Simulation summary

Formula, Symmetry, Functional, Result
intermetallic LiZrCoPb, P4/nmm, DFT (r2SCAN), unit cell volume (8 atoms) 135.2 Å³
W3V, P4/mmm, DFT (r2SCAN), unit cell volume (Z = 1) 61.12 Å³
Y5P4Se, Immm, DFT (r2SCAN), unit cell volume 461.6 Å³; number of formula units Z 2
CsCaSb (cesium calcium antimonide), P6_3/mmc, r2SCAN+rVV10, unit cell volume 269.5 Å³; number of formula units Z 2
intermetallic MgZrAg, P4/nmm, DFT (r2SCAN), cell volume V 122.1 Å³; number of atoms in the cell 6
NiTeO3, P6_3, r2SCAN+U, cell volume V 142.5 Å³; number of formula units Z 2; volume per atom 14.25 Å³
intermetallic NbRu2, Immm, SOGGA, volume of the unit cell 87.89 Å³; number of atoms in the cell 6; volume per atom 14.65 Å³
intermetallic CsRbHg2Bi2, P4mm, DFT (LDA), volume of the unit cell 200.9 Å³; number of formula units Z 1